Q: What does DFT (PBE) give for rock-salt CsBr (Fm-3m)?
A: The volume of the conventional unit cell (Z = 4) is 404.3 Å³.